First-principles data

At the r2SCAN meta-GGA level, In1 La1 Mg2 Pt1 (space group #107) shows a G of 23.8 GPa, an elastic modulus (E) of 63.6 GPa, a Poisson's ratio σ of 0.33, a mass per unit volume of 6.90 g cm⁻³, a hydrostatic bulk modulus of 64.0 GPa and a universal anisotropic index of 1.1. According to r2SCAN meta-GGA, Ag1 Al1 Ge1 Te4 (space group #82) has a G of 17 GPa and an elastic modulus (E) of 43 GPa. According to r2SCAN meta-GGA, N3 Ti2 Zr2 (space group #12) has a G of 128 GPa, an elastic modulus (E) of 322 GPa, a Poisson's ratio σ of 0.26, a mass per unit volume of 6.17 g cm⁻³, a hydrostatic bulk modulus of 219 GPa and a universal anisotropic index of 0.39. At the r2SCAN+rVV10 level, In1 P1 Sr1 (space group #129) shows a G of 27.1 GPa, an elastic modulus (E) of 66.6 GPa, a Poisson's ratio σ of 0.23, a mass per unit volume of 4.52 g cm⁻³, a hydrostatic bulk modulus of 40.8 GPa and a universal anisotropic index of 0.71. According to r2SCAN+rVV10, Bi3 Pt2 Sn1 (space group #6) has a G of 35 GPa and an elastic modulus (E) of 95 GPa. According to r2SCAN meta-GGA, As1 Ge1 Se2 Y4 (space group #10) has a G of 52.0 GPa, an elastic modulus (E) of 127 GPa, a Poisson's ratio σ of 0.22, a mass per unit volume of 5.55 g cm⁻³, a hydrostatic bulk modulus of 76.6 GPa and a universal anisotropic index of 0.50. At the r2SCAN meta-GGA level, Ba2In2Sn3 (space group C2/m) shows a G of 19.7 GPa, an elastic modulus (E) of 50.1 GPa, a Poisson's ratio σ of 0.27, a mass per unit volume of 6.28 g cm⁻³, a hydrostatic bulk modulus of 35.9 GPa and a universal anisotropic index of 0.62. According to r2SCAN meta-GGA, Ni1 P1 Pr1 (space group #194) has a G of 55.8 GPa, an elastic modulus (E) of 145 GPa, a Poisson's ratio σ of 0.30, a mass per unit volume of 6.84 g cm⁻³, a hydrostatic bulk modulus of 118 GPa and a universal anisotropic index of 0.18.